Simulation summary

[LDA (VWN)] Co3GaGe2 in P6/mmm: magnetic moment = 0.41 μB per formula unit
[r2SCAN+rVV10] VNaSi2O6 pyroxene (remark: in its own antiferromagnetic order): net moment = 0.00 μB/formula unit
[r2SCAN+rVV10] monoclinic SnUTl2Te4 in P2/m, #10: total magnetic moment = 0.00 μB per formula unit
[r2SCAN] monoclinic MnO2 (manganese(IV) oxide) in P2_1/c, #14: net magnetic moment = 0.00 μB/formula unit
[r2SCAN] rhombohedral EuBrF (europium(II) fluoride bromide) in R-3m, #166 (remark: the magnetic order is undecided): magnetic moment = 7.00 μB per formula unit
[PBE] NdCoB2 in Pmn21 (remark: another spin order may be lower): magnetic moment per formula unit = 3.52 μB
[r2SCAN+D4] Sb2I3Cl3 in R3: magnetic moment = 0.00 μB/formula unit
[r2SCAN+rVV10] rhombohedral AlSiSe in R-3m, #166: magnetic moment per formula unit = 0.00 μB
[r2SCAN] uvarovite (Cr2Ca3Si3O12) (remark: in its own antiferromagnetic order): total magnetic moment = 0.00 μB/formula unit
[PBEsol] Cd4Ti8N7 in P-3m1: magnetic moment = 0.00 μB/formula unit
[PBEsol] rhombohedral Na3SBr in R3c, #161: magnetic moment = 0.00 μB/formula unit
[optB88-vdW] orthorhombic NbVO4 in Imm2, #44 (remark: another spin order may be lower): net magnetic moment = 2.00 μB/formula unit